Calculated properties

Task: estimate the r²SCAN+rVV10 result for the (010) surface of AuSbTe (C2/c) (ending in AuSb over Te, from the bulk band edges).
Answer: surface electron affinity 4.57 eV

Task: estimate the r²SCAN+U result for BiUVO6 (P-31c).
Answer: U 5f PDOS per atom integrated over occupied states 2.4, occupied U 5f band center relative to the valence band maximum -3.29 eV, V 3d PDOS per atom integrated over occupied states 3.1, occupied V 3d band center relative to the valence band maximum -2.29 eV, O 2p PDOS per atom integrated over occupied states 4.7 and occupied O 2p band center relative to the valence band maximum -3.83 eV

Q: What does HSE06 + spin-orbit coupling give for holes in HgZn2Te3 (Cc)?
A: The Seebeck coefficient α for a doping density of 1e+18/cm³ at room temperature is 446 μV K⁻¹, the Seebeck coefficient α for a doping density of 1e+19/cm³ at room temperature is 254 μV K⁻¹, the Seebeck coefficient α for a doping density of 1e+20/cm³ at room temperature is 94 μV K⁻¹ and the Seebeck coefficient α for a doping density of 1e+21/cm³ at room temperature is 27 μV K⁻¹.

Q: What does r²SCAN+rVV10 with HSE06 band edges give for Li on Zn's site in ZnBr2 (I41/acd) (remark: further charges may be stable)?
A: The charge-state transition level (0/1−) referenced to the VBM is 0.82 eV and the charge-state transition level (0/1−) under the CBM is 3.69 eV.

Task: estimate the DFT-PBEsol result for a (001)-oriented Sn₄Au₂Ni surface (C2/m, no. 12) (11.5 Å thin film).
Answer: surface energy σ 0.98 J m⁻²

Q: What does r²SCAN+rVV10 give for Ag₅LaBa₂Se₆ (C2/m, no. 12)?
A: The ΔEf is -1.21 eV atom⁻¹.

Task: estimate the DFT-r2SCAN result for BiIr₂Mg₈ (Cm, no. 8).
Answer: density of electronic states at εF 0.32 per eV per atom

Q: What does DFT-r2SCAN give for NaCd2InBr6 (R3)?
A: The crystal density is 4.539 g cm⁻³, the average nearest-neighbor distance ⟨dNN⟩ is 2.824 Å, the a is 7.503 Å, the length of lattice vector c is 18.96 Å and the average distance d_avg from Cd to the 6 nearest atoms is 2.793 Å.

Task: estimate the DFT-r2SCAN result for clinoenstatite-type MgGeO₃.
Answer: average Bader charge of Mg 1.77 e, average Bader charge of Ge 2.46 e and average Bader charge of O -1.41 e

Task: estimate the DFT-r2SCAN result for NbGe2 on 6H-SiC(0001).
Answer: areal energy density of the interface 2.39 J m⁻²

Q: What does r²SCAN+rVV10 give for P6₃/mmc TaS₂(0001) deposited on Fm3̄m CrN(100) (remark: this method failed a lab check: work of separation)?
A: The work of interfacial separation is 1.49 J m⁻².

Task: estimate the r²SCAN+rVV10 result for BeHg₃S₄ (P1, no. 1).
Answer: ΔEf -0.41 eV atom⁻¹

Task: estimate the r²SCAN+rVV10 result for GdKGeS₄ (P2₁, no. 4).
Answer: phonon contribution to the Helmholtz free energy (T = 50 K) 35 meV per atom, phonon contribution to the Helmholtz free energy (T = 100 K) 31 meV per atom, phonon contribution to the Helmholtz free energy (T = 200 K) 12 meV per atom, phonon contribution to the Helmholtz free energy (T = 298 K) -17 meV per atom, phonon contribution to the Helmholtz free energy (T = 600 K) -148 meV per atom and phonon contribution to the Helmholtz free energy (T = 1000 K) -381 meV per atom

Task: estimate the DFT-r2SCAN result for SnRh (P2₁3, no. 198) (600 K).
Answer: cubic anharmonic force as a percentage of the harmonic force at classical thermal displacements 25, percentage share of four-phonon interactions in the scattering of heat-conducting phonons 13 and coherence contribution to lattice thermal conductivity in percent 14

Q: What does DFT-PBEsol give for Y3Lu3Zn2N2 (R-3m)?
A: The ΔEf is -0.86 eV atom⁻¹.

Q: What does DFT-r2SCAN give for Bi₂EuS₄ (Pnma, no. 62)?
A: The net magnetization is 1.00 Bohr magnetons per atom.

Q: What does r²SCAN+U give for MnN₂O₆ (Pa3̄, no. 205)?
A: The Néel point is 0.39 K, the magnetic ordering temperature in the mean-field approximation is 1.1 K, the Weiss constant θ is -3.5 K and the spin-wave bandwidth is 0.23 meV.

Task: estimate the DFT-HSE06 result for Nb₄SnBa₆O₁₈ (R3̄m, no. 166).
Answer: computed Eg (direct) 4.88 eV, computed E_gap with SO coupling 4.87 eV, crystal density 6.44 g cm⁻³ and ΔE vs. competing phases -5 meV per atom

Q: What does AM05 give for PdCuTa₁₀ (P1̄, no. 2)?
A: The electronic DOS in a window of about ±0.4 eV centered on the Fermi energy is 0.833 states/eV per atom.

Task: estimate the r²SCAN+rVV10 result for a small electron polaron in DyPSe₃S (P1̄, no. 2) (remark: no self-trapped carrier was found).
Answer: self-trapping energy EST 0.00 eV

Task: estimate the r²SCAN+DMFT at 600 K with a fixed double counting, paramagnetic result for NbTa₂Ti₂C₅ (R3m, no. 160).
Answer: energy gap from paramagnetic DMFT 0.0 eV, DMFT mass enhancement 1/Z 1.00, Sommerfeld coefficient γ per formula unit from DMFT 7.4 mJ/(mol K²), maximum DMFT instantaneous local moment √⟨m_z²⟩ 1.64 μB and largest long-lived local moment of the paramagnet along a single axis from dynamical mean-field theory 0.10 μB

Q: What does r²SCAN+rVV10 give for P6/mmm AlB₂(0001) deposited on P4̄m2 Si₃Ge(112) [diamond structure (110)] (remark: this method failed a lab check: work of separation)?
A: The work of interfacial separation is 2.01 J m⁻².

Q: What does DFT-r2SCAN give for PbN₂H₆Br₂ (C2/m, no. 12)?
A: The non-SOC r2SCAN band gap is 3.48 eV.

Q: What does r²SCAN+rVV10 give for CdBa₂O₂Br₂ (C2/m, no. 12)?
A: The electron effective mass in a direction tilted 14 degrees from the c axis is 0.39 mₑ, the me*[010] is 0.41 mₑ and the me* (14° from a*) is 0.51 mₑ.

Task: estimate the HSE06 + spin-orbit coupling result for holes in (NH4)2SrFe(CN)6·2H2O (C2/c) (remark: The holes are so heavy that they may hop rather than move in bands, which the calculation assumes).
Answer: Seebeck coefficient α for a doping density of 1e+18/cm³ at room temperature 724 μV K⁻¹, Seebeck coefficient α for a doping density of 1e+19/cm³ at room temperature 526 μV K⁻¹, Seebeck coefficient α for a doping density of 1e+20/cm³ at room temperature 330 μV K⁻¹ and Seebeck coefficient α for a doping density of 1e+21/cm³ at room temperature 143 μV K⁻¹

Task: estimate the r²SCAN+rVV10 result for CsPbDyI6 (P312) (remark: 4f levels left out).
Answer: computed Eg (direct) 3.55 eV

Task: estimate the DFT-r2SCAN result for TaMn2Pt3 (P4/mmm).
Answer: average volume per atom 15.2 A^3/atom

Q: What does HSE06 + spin-orbit coupling give for hole transport in AlBiO₃ (Pcca, no. 54)?
A: The highest power factor normalised by the relaxation time at room temperature is 13 ×10¹⁰ W/(m K² s), the highest power factor normalised by the relaxation time at 600 K is 30 ×10¹⁰ W/(m K² s) and the highest power factor normalised by the relaxation time at 900 K is 42 ×10¹⁰ W/(m K² s).

Q: What does DFT-r2SCAN give for Sn₂Pd₄YLa (P6̄m2, no. 187)?
A: The Vzz(La) is -6.61 ×10²¹ V/m², the EFG asymmetry (La) is 0.00, the unsigned quadrupole coupling constant (QCC) of La is 32.9 MHz, the La NQR frequency ν_NQR (highest line) is 7.06 MHz, the Vzz(Y) is -3.75 ×10²¹ V/m² and the EFG asymmetry (Y) is 0.00.

Q: What does DFT-r2SCAN give for PdNi₂Se₄ (Fd3̄m, no. 227)?
A: The modulus of rigidity (G) is 23.9 GPa, the Young's modulus E is 66.3 GPa, the ν is 0.39, the crystal density is 6.85 g cm⁻³, the inverse volume compressibility is 99.3 GPa and the universal anisotropy index A^U is 0.15.

Task: estimate the r²SCAN with HSE06 band edges result for Cr incorporated on the Te sublattice (CrTe) in SrGeTeO₆ (P312, no. 149) (remark: further charges may be stable).
Answer: number of unpaired spins in charge state +1 1, number of unpaired spins in charge state 0 0.00, number of unpaired spins in charge state -1 1 and number of unpaired spins in charge state -2 2

Task: estimate the DFT-r2SCAN result for Ru₁₉Nd₅P₁₂ (P6̄2m, no. 189).
Answer: bulk elastic modulus 215 GPa